r2SCAN run on calcium niobium oxide (Ca₃NbO₆) (No. 148) finished: Vzz at the Ca nucleus = -1.84 ×10²¹ V/m², asymmetry parameter of the electric field gradient at Ca = 0.21, Ca quadrupolar coupling magnitude = 1.81 MHz, frequency of the uppermost Ca NQR line = 0.387 MHz
r2SCAN run on VSiAs (P4/nmm) finished: Vzz at the As nucleus = 2.06 ×10²¹ V/m², asymmetry parameter of the electric field gradient at As = 0.00, As quadrupolar coupling magnitude = 15.5 MHz, frequency of the uppermost As NQR line = 7.75 MHz